Simulation summary

Within MACE-MPA-0 (machine-learned potential), TiRhCu2 (I4/mmm) (+3% uniaxial strain along [100]) is found to have an average volume per atom of 13.5 Å³/atom.
Within r²SCAN, Ba6PtIn2 (P2_1/c) is found to have a net magnetization of 0.22 μB/atom.
trigonal silver fulminate (AgNCO) (at 12 GPa) was studied in AM05, where its calculated Eg equals 2.80 eV.
TiSnO3 (P2_1/c) was studied in HSE06, where its average volume per atom equals 14.1 Å³/atom.